With r2SCAN meta-GGA, we obtain for Y2Pd3Au3 (R32) an unscreened intraband plasma energy of 4.29 eV, a minimum unscreened ħω_p over polarizations of 4.24 eV, an energy of the lowest-lying plasmon of 11.01 eV, a solar absorptance α_s (opaque) of 48 %, a visible light transmittance of a 10 nm film of 25 % and a spectral extent of optical hyperbolicity of 0.00 eV.
With r2SCAN meta-GGA, we obtain for Sc3ZrAl2 (P4/mmm) an unscreened intraband plasma energy of 3.40 eV, a minimum unscreened ħω_p over polarizations of 1.93 eV, an energy of the lowest-lying plasmon of 14.57 eV, a plasmonic quality factor −ε_1/ε_2 at 633 nm of 0.04, a solar absorptance α_s (opaque) of 43 % and a visible light transmittance of a 10 nm film of 22 %.
Calculations on Mn2CoAu (P4/mmm) with r2SCAN meta-GGA yield an unscreened intraband plasma energy of 4.00 eV, a minimum unscreened ħω_p over polarizations of 1.90 eV, an energy of the lowest-lying plasmon of 12.51 eV, a solar absorptance α_s (opaque) of 42 %, a visible light transmittance of a 10 nm film of 23 % and a spectral extent of optical hyperbolicity of 0.15 eV.
With r2SCAN meta-GGA, we obtain for In4Sc5La (#123) an unscreened intraband plasma energy of 2.91 eV, a minimum unscreened ħω_p over polarizations of 1.53 eV, an energy of the lowest-lying plasmon of 12.44 eV, a plasmonic quality factor −ε_1/ε_2 at 633 nm of 0.04, a solar absorptance α_s (opaque) of 41 % and a visible light transmittance of a 10 nm film of 22 %.
Calculations on Ga2Zn2Cu5 (#12) with r2SCAN meta-GGA yield an unscreened intraband plasma energy of 7.13 eV, a minimum unscreened ħω_p over polarizations of 6.18 eV, an energy of the lowest-lying plasmon of 14.27 eV, a plasmonic quality factor −ε_1/ε_2 at 633 nm of 1.2, a solar absorptance α_s (opaque) of 25 % and a visible light transmittance of a 10 nm film of 33 %.
With r2SCAN meta-GGA, we obtain for BiGa2Pt3 (#63) an unscreened intraband plasma energy of 5.15 eV, a minimum unscreened ħω_p over polarizations of 4.65 eV, an energy of the lowest-lying plasmon of 15.98 eV, a plasmonic quality factor −ε_1/ε_2 at 633 nm of 0.52, a solar absorptance α_s (opaque) of 33 % and a visible light transmittance of a 10 nm film of 29 %.
Calculations on Cu2TaHfSi4 (#99) with r2SCAN meta-GGA yield an unscreened intraband plasma energy of 3.30 eV, a minimum unscreened ħω_p over polarizations of 1.72 eV, an energy of the lowest-lying plasmon of 19.29 eV, a solar absorptance α_s (opaque) of 45 %, a visible light transmittance of a 10 nm film of 18 % and a spectral extent of optical hyperbolicity of 0.09 eV.
With r2SCAN meta-GGA, we obtain for Pt3Pd2Sr (#191) an unscreened intraband plasma energy of 4.81 eV, a minimum unscreened ħω_p over polarizations of 4.66 eV, a plasmonic quality factor −ε_1/ε_2 at 633 nm of 0.45, a solar absorptance α_s (opaque) of 33 %, a visible light transmittance of a 10 nm film of 21 % and a spectral extent of optical hyperbolicity of 0.00 eV.
Calculations on Y2Mg3Au2 (C2/m) with r2SCAN meta-GGA yield an unscreened intraband plasma energy of 4.03 eV, a minimum unscreened ħω_p over polarizations of 2.39 eV, an energy of the lowest-lying plasmon of 11.98 eV, a plasmonic quality factor −ε_1/ε_2 at 633 nm of 0.63, a solar absorptance α_s (opaque) of 35 % and a visible light transmittance of a 10 nm film of 33 %.
With r2SCAN meta-GGA, we obtain for GaTa3 (#82) an unscreened intraband plasma energy of 1.74 eV, a minimum unscreened ħω_p over polarizations of 1.68 eV, an energy of the lowest-lying plasmon of 20.29 eV, a solar absorptance α_s (opaque) of 43 %, a visible light transmittance of a 10 nm film of 21 % and a spectral extent of optical hyperbolicity of 0.00 eV.
Calculations on Mg7Sc6 (#166) with r2SCAN meta-GGA yield an unscreened intraband plasma energy of 3.12 eV, a minimum unscreened ħω_p over polarizations of 2.58 eV, an energy of the lowest-lying plasmon of 11.84 eV, a plasmonic quality factor −ε_1/ε_2 at 633 nm of 0.45, a solar absorptance α_s (opaque) of 38 % and a visible light transmittance of a 10 nm film of 40 %.
Calculations on Ir3WV (#2) with r2SCAN meta-GGA yield an unscreened intraband plasma energy of 3.77 eV, a minimum unscreened ħω_p over polarizations of 3.37 eV, a solar absorptance α_s (opaque) of 34 %, a visible light transmittance of a 10 nm film of 11 %, a spectral extent of optical hyperbolicity of 0.00 eV and an interband ε_2 averaged over 800–2500 nm of 66.
Calculations on BiBa2As2 (#71) with r2SCAN+rVV10 yield an unscreened intraband plasma energy of 3.91 eV, a minimum unscreened ħω_p over polarizations of 1.02 eV, an energy of the lowest-lying plasmon of 10.37 eV, a solar absorptance α_s (opaque) of 54 % and a spectral extent of optical hyperbolicity of 0.19 eV.
With r2SCAN meta-GGA, we obtain for Al2AgNi3Hf2 (#156) an unscreened intraband plasma energy of 3.42 eV, a minimum unscreened ħω_p over polarizations of 1.32 eV, an energy of the lowest-lying plasmon of 15.27 eV, a solar absorptance α_s (opaque) of 49 %, a visible light transmittance of a 10 nm film of 28 % and a spectral extent of optical hyperbolicity of 0.08 eV.
With r2SCAN meta-GGA, we obtain for BaAgAu4In2 (R-3m) an unscreened intraband plasma energy of 5.24 eV, a minimum unscreened ħω_p over polarizations of 2.26 eV, an energy of the lowest-lying plasmon of 10.27 eV, a plasmonic quality factor −ε_1/ε_2 at 633 nm of 0.38, a solar absorptance α_s (opaque) of 32 % and a visible light transmittance of a 10 nm film of 21 %.
With r2SCAN meta-GGA, we obtain for Co3VHf2 (#166) an unscreened intraband plasma energy of 3.81 eV, a minimum unscreened ħω_p over polarizations of 3.59 eV, an energy of the lowest-lying plasmon of 18.53 eV, a solar absorptance α_s (opaque) of 39 %, a visible light transmittance of a 10 nm film of 14 % and a spectral extent of optical hyperbolicity of 0.00 eV.
Calculations on Cu5Pt (#8) with r2SCAN meta-GGA yield an unscreened intraband plasma energy of 6.63 eV, a minimum unscreened ħω_p over polarizations of 6.29 eV, a plasmonic quality factor −ε_1/ε_2 at 633 nm of 0.53, a solar absorptance α_s (opaque) of 30 %, a visible light transmittance of a 10 nm film of 25 % and a spectral extent of optical hyperbolicity of 0.00 eV.
With r2SCAN meta-GGA, we obtain for LaMgZn2Al (I-4m2) an unscreened intraband plasma energy of 4.59 eV, an energy of the lowest-lying plasmon of 12.38 eV, a plasmonic quality factor −ε_1/ε_2 at 633 nm of 0.15, a solar absorptance α_s (opaque) of 40 %, a visible light transmittance of a 10 nm film of 21 % and a spectral extent of optical hyperbolicity of 0.00 eV.
With r2SCAN meta-GGA, we obtain for In2Pt4Sr3 (#12) an unscreened intraband plasma energy of 3.91 eV, a minimum unscreened ħω_p over polarizations of 2.27 eV, an energy of the lowest-lying plasmon of 10.95 eV, a plasmonic quality factor −ε_1/ε_2 at 633 nm of 0.53, a solar absorptance α_s (opaque) of 42 % and a visible light transmittance of a 10 nm film of 45 %.
Calculations on BaZnGa2 (R-3m) with r2SCAN meta-GGA yield an unscreened intraband plasma energy of 4.33 eV, a minimum unscreened ħω_p over polarizations of 3.13 eV, an energy of the lowest-lying plasmon of 10.59 eV, a plasmonic quality factor −ε_1/ε_2 at 633 nm of 0.03, a solar absorptance α_s (opaque) of 46 % and a visible light transmittance of a 10 nm film of 30 %.
With r2SCAN meta-GGA, we obtain for NiSrP (#194) an unscreened intraband plasma energy of 4.36 eV, a minimum unscreened ħω_p over polarizations of 0.81 eV, an energy of the lowest-lying plasmon of 14.35 eV, a plasmonic quality factor −ε_1/ε_2 at 633 nm of 0.06 and a solar absorptance α_s (opaque) of 47 %.
With r2SCAN meta-GGA, we obtain for Y4AsSe3 (#65) an unscreened intraband plasma energy of 4.60 eV, a minimum unscreened ħω_p over polarizations of 4.30 eV, an energy of the lowest-lying plasmon of 2.18 eV, an extent of the optically clear region above the plasmon energy of 0.00 eV, a plasmonic quality factor −ε_1/ε_2 at 633 nm of 1.2 and a solar absorptance α_s (opaque) of 42 %.
With r2SCAN meta-GGA, we obtain for CoTbSi (#129) an unscreened intraband plasma energy of 2.36 eV, an energy of the lowest-lying plasmon of 16.37 eV, a solar absorptance α_s (opaque) of 50 %, a visible light transmittance of a 10 nm film of 30 % and an interband ε_2 averaged over 800–2500 nm of 29.
With r2SCAN meta-GGA, we obtain for ZnPdRhHf (#216) an unscreened intraband plasma energy of 5.43 eV, an energy of the lowest-lying plasmon of 14.11 eV, a plasmonic quality factor −ε_1/ε_2 at 633 nm of 0.20, a solar absorptance α_s (opaque) of 43 %, a visible light transmittance of a 10 nm film of 44 % and an interband ε_2 averaged over 800–2500 nm of 25.